First-principles data

Formula	Symmetry	Method	Result
InAl2N3	I-4m2	PET-OMat-S+D3(BJ) (machine-learned potential)	conventional cell volume 144.0 Å³; number of atoms in the cell 12
trigonal ZrHf2Se6	P-3m1, trigonal	r2SCAN+D4	conventional cell volume (Z = 1) 238.6 Å³
trigonal GeSi3	P3m1, trigonal	r2SCAN	unit-cell volume 82.71 Å³; number of formula units Z 1
Ba4Al5	P63/mmc	r2SCAN	volume of the conventional unit cell 578.9 Å³; number of atoms in the cell 18
Nb2Ti2CN	Pm	r2SCAN	unit cell volume (6 atoms) 79.41 Å³
IrPd3	Pm-3m	r2SCAN	cell volume (4 atoms) 58.58 Å³; volume per atom 14.65 Å³
cubic SnScBa2O6	Fm-3m, cubic	r2SCAN	cell volume 575.2 Å³; number of atoms in the cell 40
rhombohedral TiZrHfS6	R3, rhombohedral	PBE+D3(BJ)	unit cell volume (hexagonal axes, Z = 3) 552.6 Å³; volume per atom 20.47 Å³
tetragonal WNi	P4/mmm, tetragonal	rSCAN	volume of the unit cell 26.20 Å³; number of formula units Z 1; volume per atom 13.10 Å³
tetragonal SnHg2Rb2I4	I4/mmm, tetragonal	r2SCAN+rVV10	unit cell volume 698.0 Å³; number of atoms in the cell 18
magnesite (MgCO3)	R-3c	r2SCAN	unit cell volume (hexagonal axes) 278.4 Å³; number of atoms in the cell 30
orthorhombic Sn2TlHf4	Cmmm, orthorhombic	PBEsol	unit-cell volume (Z = 2) 301.0 Å³; volume per atom 21.50 Å³
orthorhombic NiTa2S5	Cmcm, orthorhombic	r2SCAN0	unit cell volume 662.7 Å³; number of formula units Z 4; volume per atom 20.71 Å³
orthorhombic CdPb3SeTe3	Amm2, orthorhombic	PBEsol	unit cell volume (16 atoms) 503.7 Å³
hexagonal SnAgZr	P-62m, hexagonal	r2SCAN	cell volume 186.4 Å³; number of atoms in the cell 9
monoclinic Rb3HTe2O8	C2/m, monoclinic	r2SCAN	unit cell volume (28 atoms) 528.4 Å³